## NbCu intermetallic (space group P4/mmm, no. 123)
MACE-MPA-0 (machine-learned potential) results
cell volume (Z = 1): 30.41 Å³
volume per atom: 15.21 Å³

## Cd5SeTe4 (space group I-4, no. 82)
PET-OMat-S+D3(BJ) (machine-learned potential) results
cell volume: 668.3 Å³
number of formula units Z: 2
volume per atom: 33.41 Å³

## yttrium(III) selenide (space group Fddd, no. 70)
DFT (PBEsol) results
cell volume: 2233 Å³
number of formula units Z: 16

## Re2IrAl2 intermetallic (space group I4/mmm, no. 139)
r2SCAN meta-GGA results
cell volume (Z = 2): 138.5 Å³

## In6As3SbP2 (space group P31m, no. 157)
DFT (PBEsol) results
cell volume (12 atoms): 337.8 Å³
volume per atom: 28.15 Å³

## LuCoC2 (lutetium cobalt carbide) (space group Amm2, no. 38)
vdW-DF2 results
cell volume: 98.00 Å³
number of atoms in the cell: 8
volume per atom: 12.25 Å³

## VCo3Se4 (vanadium cobalt selenide) (space group P-43m, no. 215)
PET-OMat-S (machine-learned potential) results
cell volume: 158.6 Å³
number of atoms in the cell: 8

## KLaTi2O6 (potassium lanthanum titanium oxide) (space group Amm2, no. 38)
PET-OMAD-S (machine-learned potential) results
cell volume (20 atoms): 239.7 Å³
volume per atom: 11.99 Å³

## Hf4Ta3Sn2C6 (hafnium tantalum tin carbide) (space group P-3m1, no. 164)
r2SCAN meta-GGA results
cell volume (Z = 1): 208.5 Å³
volume per atom: 13.90 Å³

## Mg3STe2 (space group Imm2, no. 44)
r2SCAN+rVV10 results
cell volume: 351.5 Å³
number of atoms in the cell: 12

## Heusler AlTiCo2 (space group Fm-3m, no. 225)
r2SCAN meta-GGA results
cell volume (Z = 4): 198.2 Å³

## chalcopyrite CuGaSe2 (space group I-42d)
DFT (PBE) results
cell volume: 376.2 Å³
number of atoms in the cell: 16

## RuBC (space group P-6m2)
MACE-MPA-0 (machine-learned potential) results
remark: doubtful: it relaxed to a cell whose proportions differ from the given one's by over 8%
cell volume: 25.56 Å³
number of atoms in the cell: 3

## wurtzite beryllium selenide
r2SCAN+rVV10 results
cell volume: 68.32 Å³
number of formula units Z: 2
volume per atom: 17.08 Å³

## Ca2H2O2ClBr (space group P3m1, no. 156)
HSE06 hybrid DFT results
cell volume (8 atoms): 135.0 Å³

## ullmannite-type IrSbSe
r2SCAN meta-GGA results
cell volume (Z = 4): 241.7 Å³